Calculated properties

Cu2Bi6SiGeSe14 (P3) by MACE-MPA-0 (machine-learned potential) -> volume of the unit cell 662.4 Å³, number of formula units Z 1, volume per atom 27.60 Å³
rock-salt BaS by DFT-PBE -> unit cell volume 267.5 Å³, number of formula units Z 4, volume per atom 33.44 Å³
Ga2Mg3O6 (R3m) by DFT-PBEsol -> unit cell volume (hexagonal axes) 367.1 Å³, number of atoms in the cell 33
H-LaBO3 (P21/m) by hybrid DFT (HSE06) -> cell volume V 128.6 Å³, number of atoms in the cell 10, volume per atom 12.86 Å³